DFT results

crystal & space group & theory & result \\
\hline
Ta2Al3In & Fmmm & r²SCAN+SOC & volume of the conventional unit cell 529.7 Å³; number of formula units Z 4; volume per atom 22.07 Å³ \\
rhombohedral Sn$_2$As$_2$Se & R$\bar{3}$m & rev-vdW-DF2 & volume of the conventional unit cell (hexagonal axes) 362.1 Å³; number of formula units Z 3 \\